Simulation summary

r²SCAN+rVV10 predicts that Rb3IrO2 (Pnnm) has a calculated band gap of 1.70 eV. r²SCAN + spin-orbit coupling predicts that holes in Ba₃Te₂S (P3̄m1, #164) has a highest power factor over relaxation time (300 K) of 3.2 ×10¹⁰ W/(m K² s), a highest power factor over relaxation time (600 K) of 13 ×10¹⁰ W/(m K² s) and a highest power factor over relaxation time (900 K) of 24 ×10¹⁰ W/(m K² s). r²SCAN+U gives Ni2FeRhO6 (R3) a calculated whole band gap of the insulating spin of 1.96 eV. r2SCAN predicts that VRu₄Si₃ (P4/mmm, #123) has a mean Bader basin volume (V) of 8.7 Å³, a mean Bader basin volume (Ru) of 15.5 Å³ and a mean Bader basin volume (Si) of 10.0 Å³. r2SCAN predicts that Pt₃Cu₂In (Cmmm, #65) has a permittivity at 633 nm (ε1) of -4.5 and a permittivity at 633 nm (ε2) of 18. HSE06 + spin-orbit coupling gives holes in C14H8Li2O4 (P21/c) (remark: The holes are so heavy that they may hop rather than move in bands, which the calculation assumes) a highest power factor over relaxation time (300 K) of 3.5 ×10¹⁰ W/(m K² s), a highest power factor over relaxation time (600 K) of 2.9 ×10¹⁰ W/(m K² s) and a highest power factor over relaxation time (900 K) of 2.9 ×10¹⁰ W/(m K² s). r2SCAN predicts that neutral Y on the Sc site (Y_Sc) (site 1 of 3) in YSc₃Cu₄ (P4/mmm, #123) (calculated in a cell of 32 atoms) has a mean outward shift of the defect site's first shell of neighbours of 0.085 Å and a largest shift of a host atom of 0.085 Å. r2SCAN gives Zr2MnIr3 (R-3m) a calculated band gap with spin-orbit coupling of 0.00 eV. r2SCAN predicts that Hf₂Ir₂BiSb (Pm, #6) has an electron density of states mass of 0.10 m_e, an effective density of conduction states at 300 K of 8e+17 per cm³, a distance to the next conduction band of 1.07 eV, a hole mass of 0.49 m_e, a hole density of states mass of 1.4 m_e and an effective density of valence states at 300 K of 4.3e+19 per cm³. HSE06 gives the Cu₄P₃Se₄ (101) surface (P1̄, #2) (outermost layer CuSe, subsurface P, from the bulk band edges) a surface electron affinity of 3.94 eV. rev-vdW-DF2 gives ordered WSe₁.₅Te₀.₅ (P3m1, #156) a calculated band gap of 0.82 eV. r2SCAN predicts that Mg₅WRh₆ (Immm, #71) has a states at Fermi level with spin-orbit coupling of 0.35 per eV per atom and a cohesive energy with spin-orbit coupling of 4.48 eV/atom.